Calculated properties

formula, symmetry, system, theory, result
IrCuO4(010) slab, Cmmm, O termination above CuIrO2, DFT (r2SCAN), outer atoms move out from slab middle (O) 0.06 Å
C24H32CuN4O6(111) slab, P-1, "H termination above half a layer of H, C (out of CH), C (out of CH), H, half a layer of C, C, H, H (out of CH), H (out of CH), C, CO, half a layer of H and C2H3ON", r2SCAN+rVV10, outer atoms move out from slab middle (H) 0.06 Å
YbMn4Al8, I4/mmm, "(110) surface, ending in half a plane of Mn over 2 Al", DFT (r2SCAN), outer atoms move out from slab middle (Mn) 0.10 Å
Na2Cu5Si4O14, P-1, "(010) surface, ending in Cu over CuO", DFT (r2SCAN), outer atoms move out from slab middle (Cu) -0.52 Å